{"formula": "Bi3PbPt2", "sg": "Pm, No. 6", "xc": "r²SCAN", "cell volume [Å³]": 159.7, "number of formula units Z": 1, "volume per atom [Å³]": 26.62}
{"formula": "ordered LiMg0.5Zn0.5Ag2", "sg": "R-3m, No. 166", "xc": "PET-OMAD-S (machine-learned potential)", "cell volume (hexagonal axes, 24 atoms) [Å³]": 375.8, "volume per atom [Å³]": 15.66}
{"formula": "CoNiTiSnO6", "sg": "R3", "xc": "PBEsol", "unit cell volume (hexagonal axes) [Å³]": 315.0, "number of atoms in the cell": 30}
{"formula": "PbGeC2", "sg": "P-4m2, No. 115", "xc": "PBE+D3", "unit-cell volume (4 atoms) [Å³]": 60.11, "volume per atom [Å³]": 15.03}
{"formula": "WNbC", "sg": "P4/nmm, No. 129", "xc": "r²SCAN", "unit cell volume [Å³]": 78.62, "number of formula units Z": 2}
{"formula": "SrZr5O11", "sg": "Cmcm", "xc": "r²SCAN", "unit cell volume [Å³]": 1004, "number of atoms in the cell": 68, "volume per atom [Å³]": 14.77}
{"formula": "Nb3NiBiPb3O13", "sg": "Cc, No. 9", "xc": "r²SCAN", "unit cell volume (Z = 4) [Å³]": 1185}
{"formula": "CuMn2Y", "sg": "R3m, No. 160", "xc": "MACE-MPA-0 (machine-learned potential)", "volume of the conventional unit cell (hexagonal axes, 12 atoms) [Å³]": 212.4, "volume per atom [Å³]": 17.70}
{"formula": "SnPb2Sr6Se9", "sg": "Cm, No. 8", "xc": "r2SCAN+rVV10", "unit cell volume [Å³]": 1074, "number of formula units Z": 2}
{"formula": "MgAgAs-type PtErSb", "xc": "r²SCAN", "unit cell volume [Å³]": 281.0, "number of atoms in the cell": 12}
{"formula": "CrFeIr2", "sg": "I-4m2", "xc": "PBEsol", "remark": "doubtful", "unit cell volume (Z = 2) [Å³]": 100.3}
{"formula": "Sn3S2Se", "sg": "P-3m1, No. 164", "xc": "MACE-MPA-0 (machine-learned potential)", "volume of the unit cell (6 atoms) [Å³]": 156.0}
{"formula": "Bi2CdPt2Th", "sg": "I-42d, No. 122", "xc": "r2SCAN+rVV10", "unit-cell volume (24 atoms) [Å³]": 610.8, "volume per atom [Å³]": 25.45}
{"formula": "Sn2CdPbSe4", "sg": "Cccm, No. 66", "xc": "r²SCAN", "volume of the conventional unit cell [Å³]": 858.0, "number of atoms in the cell": 32}
{"formula": "K2Ge2H4ICl", "sg": "Pm, No. 6", "xc": "SevenNet-l3i5+D3(BJ) (machine-learned potential)", "remark": "doubtful: it relaxed to a cell whose proportions differ from the given one's by over 8%", "cell volume [Å³]": 228.2, "number of atoms in the cell": 10}
{"formula": "YGaIn2N4", "sg": "Amm2, No. 38", "xc": "PET-OMat-S (machine-learned potential)", "unit cell volume [Å³]": 249.7, "number of formula units Z": 2}